DFT results

tin silicide Sn₂Si [P3m1] by MS0 → cell volume V (6 atoms) 177.8 Å³